Q: What does MACE-MPA-0 (machine-learned potential) give for Al$_2$InGa$_3$N$_3$P$_3$ (space group P31m)?
A: The cell volume V (12 atoms) is 192.0 Å³.

Q: What does r²SCAN give for KLaTi$_2$O$_6$ (space group C2/m)?
A: The unit cell volume (Z = 2) is 338.6 Å³ and the volume per atom is 16.93 Å³.

Q: What does PET-OMat-S (machine-learned potential) give for BaCaPdAg (space group C2)?
A: The volume of the conventional unit cell is 240.1 Å³ and the number of atoms in the cell is 8.

Q: What does GGA-PBEsol give for Ir$_3$Cd$_7$ (space group Im-3m)?
A: The unit cell volume is 818.9 Å³, the number of atoms in the cell is 40 and the volume per atom is 20.47 Å³.

Q: What does vdW-DF-cx give for AgS$_2$ (space group Pa-3)?
A: The volume of the unit cell is 233.4 Å³, the number of formula units Z is 4 and the volume per atom is 19.45 Å³.

Q: What does r²SCAN give for YNbF$_6$ (space group Fm-3m)?
A: The volume of the conventional unit cell (32 atoms) is 617.3 Å³.

Task: estimate the r²SCAN result for LuOsB4 (space group Cmmm).
Answer: unit cell volume 237.4 Å³ and number of atoms in the cell 24

Q: What does LDA give for Mg$_3$HgO$_4$ (space group P-43m)?
A: The cell volume V is 101.5 Å³ and the number of atoms in the cell is 8.

Task: estimate the r2SCAN+U result for Mg$_2$Cr$_3$O$_8$ (space group P-1).
Answer: unit-cell volume (Z = 1) 133.8 Å³ and volume per atom 10.29 Å³

Task: estimate the r2SCAN+U result for ZnMnGe$_2$O$_6$ (space group P2$_1$/c).
Answer: unit cell volume 487.6 Å³, number of atoms in the cell 40 and volume per atom 12.19 Å³

Q: What does MACE-MPA-0 (machine-learned potential) give for NaBiTe$_2$ (space group P4/mmm)?
A: The unit-cell volume (Z = 1) is 129.0 Å³.

Q: What does rMS-RPBEl give for Hf$_2$IrSi$_2$ (space group P4/mbm)?
A: The unit cell volume is 161.1 Å³ and the number of atoms in the cell is 10.

Task: estimate the r²SCAN result for Hf$_8$Ni$_3$Ge (space group P422).
Answer: conventional cell volume (Z = 1) 217.3 Å³

Q: What does r²SCAN give for Ag$_2$SiO$_3$ (space group C2/c)?
A: The volume of the conventional unit cell is 719.5 Å³ and the number of formula units Z is 8.

Q: What does GGA-PBE give for In$_4$P$_3$As (space group Amm2)?
A: The cell volume V is 435.2 Å³, the number of atoms in the cell is 16 and the volume per atom is 27.20 Å³.

Task: estimate the CHGNet 0.3.0 (machine-learned potential) result for GaAl$_3$N$_4$ (space group Cm).
Answer: unit cell volume 174.1 Å³ and number of atoms in the cell 16

Q: What does r²SCAN give for ScHf$_2$TiP$_4$ (space group P2/m)?
A: The unit-cell volume is 140.0 Å³ and the number of atoms in the cell is 8.

Task: estimate the r²SCAN result for Zr3TiPt4Pd8 (space group I4/mmm).
Answer: cell volume V 504.6 Å³, number of formula units Z 2 and volume per atom 15.77 Å³

Task: estimate the r²SCAN result for VMoN$_2$ (space group P-6m2).
Answer: cell volume (Z = 1) 37.22 Å³ and volume per atom 9.305 Å³

Q: What does HSE give for Nb$_2$In (space group I4/mmm)?
A: The cell volume V is 115.3 Å³ and the number of atoms in the cell is 6.

Task: estimate the HSE result for Ti$_4$Rh$_4$As$_3$P (space group P-43m).
Answer: conventional cell volume 194.2 Å³, number of formula units Z 1 and volume per atom 16.19 Å³

Q: What does rev-vdW-DF2 give for PdReTe$_4$ (space group P-3m1)?
A: The unit cell volume is 151.5 Å³ and the number of formula units Z is 1.

Task: estimate the r2SCAN+rVV10 result for Ta4NiP (space group P4/mcc).
Answer: conventional cell volume (12 atoms) 183.5 Å³

Task: estimate the r2SCAN+U result for MnFeF$_6$ (space group P-42$_1$m).
Answer: unit cell volume 204.0 Å³ and number of atoms in the cell 16